DFT results

When CaCu4Ge (F-43m) is calculated with r²SCAN, the G is 40.2 GPa, the Young's modulus (Y) is 106 GPa, the negative ratio of transverse to axial strain is 0.33, the calculated density is 6.93 g/cm3, the bulk modulus B is 102 GPa and the A^U is 0.28.

We ran r²SCAN on Cr2ZrO8 (Pmn21) and found that its G is 15.7 GPa, its Young's modulus (Y) is 39.7 GPa, its negative ratio of transverse to axial strain is 0.27, its calculated density is 2.81 g/cm3, its bulk modulus B is 19.6 GPa and its A^U is 9.3.

When Cs7Fe4S8 (Cc) is calculated with r2SCAN+rVV10, the G is 8.3 GPa, the Young's modulus (Y) is 22.1 GPa, the negative ratio of transverse to axial strain is 0.33, the calculated density is 3.97 g/cm3, the bulk modulus B is 22.1 GPa and the A^U is 1.6.

When Sc3Ti3N5 (C2/m) is calculated with r²SCAN, the G is 137 GPa and the Young's modulus (Y) is 337 GPa.

We ran r2SCAN+rVV10 on PtAsSe4 (C2/m) and found that its G is 19.9 GPa, its Young's modulus (Y) is 50.2 GPa, its negative ratio of transverse to axial strain is 0.26, its calculated density is 7.31 g/cm3, its bulk modulus B is 19.7 GPa and its A^U is 6.2.

When Sc2ZrN3 (I4/mmm) is calculated with r²SCAN, the G is 177 GPa and the Young's modulus (Y) is 423 GPa.

We ran r2SCAN+rVV10 on VTe3 (P21/c) and found that its G is 17.5 GPa, its Young's modulus (Y) is 44.1 GPa, its negative ratio of transverse to axial strain is 0.26, its calculated density is 6.30 g/cm3, its bulk modulus B is 27.0 GPa and its A^U is 2.9.

When ScCuSn (F-43m) is calculated with r²SCAN, the G is 61.2 GPa, the Young's modulus (Y) is 151 GPa, the negative ratio of transverse to axial strain is 0.23, the calculated density is 6.34 g/cm3, the bulk modulus B is 94.0 GPa and the A^U is 0.01.

When ordered Cd0.5Zn0.5O (P-4m2) is calculated with r²SCAN, the G is 25.1 GPa, the Young's modulus (Y) is 70.7 GPa, the negative ratio of transverse to axial strain is 0.41, the calculated density is 6.28 g/cm3, the bulk modulus B is 126 GPa and the A^U is 1.9.

When LaIrF6 (Fm-3m) is calculated with r²SCAN, the G is 26.6 GPa, the Young's modulus (Y) is 72.3 GPa, the negative ratio of transverse to axial strain is 0.36, the calculated density is 4.57 g/cm3, the bulk modulus B is 84.7 GPa and the A^U is 14.

When C6H5O4N3 (P21/c) is calculated with r2SCAN+rVV10, the G is 8 GPa and the Young's modulus (Y) is 21 GPa.

When Sc2PtGa (P21/m) is calculated with r²SCAN, the G is 41.5 GPa, the Young's modulus (Y) is 108 GPa, the negative ratio of transverse to axial strain is 0.31, the calculated density is 7.85 g/cm3, the bulk modulus B is 81.1 GPa and the A^U is 3.6.

When C16H14N2O4 (P-1) is calculated with r2SCAN+rVV10, the G is 9.4 GPa, the Young's modulus (Y) is 24.3 GPa, the negative ratio of transverse to axial strain is 0.30, the calculated density is 1.51 g/cm3, the bulk modulus B is 13.9 GPa and the A^U is 20.

When AcBr3 (P63/m) is calculated with r2SCAN+rVV10, the G is 15.3 GPa, the Young's modulus (Y) is 39.3 GPa, the negative ratio of transverse to axial strain is 0.28, the calculated density is 5.82 g/cm3, the bulk modulus B is 28.7 GPa and the A^U is 0.80. As measured, AcBr3 (P63/m) has a density of 5.85 g/cm³ (printed as specific gravity).

When MgAlNbWN4 (Pbcm) is calculated with r²SCAN, the G is 228 GPa and the Young's modulus (Y) is 543 GPa.

When LaY5Sb6 (C2/m) is calculated with r2SCAN+rVV10, the G is 39.0 GPa, the Young's modulus (Y) is 97.2 GPa, the negative ratio of transverse to axial strain is 0.25, the calculated density is 5.98 g/cm3, the bulk modulus B is 63.9 GPa and the A^U is 1.2.

We ran r²SCAN on Hf3NiAl2N (Fd-3m) and found that its G is 128 GPa, its Young's modulus (Y) is 308 GPa, its negative ratio of transverse to axial strain is 0.21, its calculated density is 10.5 g/cm3, its bulk modulus B is 175 GPa and its A^U is 0.00.

When ZrZnGa2 (P4/mmm) is calculated with r²SCAN, the G is 73.9 GPa, the Young's modulus (Y) is 182 GPa, the negative ratio of transverse to axial strain is 0.23, the calculated density is 7.44 g/cm3, the bulk modulus B is 112 GPa and the A^U is 0.02.

When Cu2Mg3(AsO4)4 (P1) is calculated with r2SCAN+U, the G is 32 GPa and the Young's modulus (Y) is 80 GPa.

When Y3ScIn4 (P4/mmm) is calculated with r²SCAN, the G is 25.8 GPa, the Young's modulus (Y) is 68.1 GPa, the negative ratio of transverse to axial strain is 0.32, the calculated density is 6.30 g/cm3, the bulk modulus B is 63.6 GPa and the A^U is 4.9.

We ran r2SCAN+U on La2FeSbO7 (Imma) and found that its G is 82.2 GPa, its Young's modulus (Y) is 213 GPa, its negative ratio of transverse to axial strain is 0.29, its calculated density is 6.36 g/cm3, its bulk modulus B is 171 GPa and its A^U is 0.04.

We ran r2SCAN+rVV10 on Bi4As3 (R-3m) and found that its G is 15.1 GPa, its Young's modulus (Y) is 41.1 GPa, its negative ratio of transverse to axial strain is 0.36, its calculated density is 9.10 g/cm3, its bulk modulus B is 44.7 GPa and its A^U is 8.5.

We ran r²SCAN on Mn6Co5Ge (P3m1) and found that its G is 98 GPa and its Young's modulus (Y) is 244 GPa.

When PdZnIn4 (P4/mmm) is calculated with r²SCAN, the G is 27.0 GPa, the Young's modulus (Y) is 71.3 GPa, the negative ratio of transverse to axial strain is 0.32, the calculated density is 7.82 g/cm3, the bulk modulus B is 65.9 GPa and the A^U is 0.09.

When BiGeTe3 (R-3) is calculated with r2SCAN+rVV10, the G is 14 GPa and the Young's modulus (Y) is 35 GPa.

When HfVRh6 (P4/mmm) is calculated with r²SCAN, the G is 143 GPa, the Young's modulus (Y) is 363 GPa, the negative ratio of transverse to axial strain is 0.27, the calculated density is 12.4 g/cm3, the bulk modulus B is 258 GPa and the A^U is 0.42.

We ran r²SCAN on LaNi4Al6 (P-6m2) and found that its G is 64.7 GPa, its Young's modulus (Y) is 166 GPa, its negative ratio of transverse to axial strain is 0.28, its calculated density is 5.39 g/cm3, its bulk modulus B is 126 GPa and its A^U is 0.07.

When CdSnSbP (I212121) is calculated with r2SCAN+rVV10, the G is 24 GPa and the Young's modulus (Y) is 62 GPa.

We ran r²SCAN on cubic NiP2 (Pa-3) and found that its G is 119 GPa and its Young's modulus (Y) is 285 GPa.

When Ca6YTe8 (Fm-3m) is calculated with r2SCAN+rVV10, the G is 17.0 GPa, the Young's modulus (Y) is 44.1 GPa, the negative ratio of transverse to axial strain is 0.30, the calculated density is 4.47 g/cm3, the bulk modulus B is 36.0 GPa and the A^U is 2.0.

We ran r²SCAN on BaBO3 (Pnma) and found that its G is 11 GPa and its Young's modulus (Y) is 32 GPa.

We ran r²SCAN on HfTi3Bi2As2 (P3m1) and found that its G is 61.0 GPa, its Young's modulus (Y) is 154 GPa, its negative ratio of transverse to axial strain is 0.26, its calculated density is 8.99 g/cm3, its bulk modulus B is 106 GPa and its A^U is 0.77.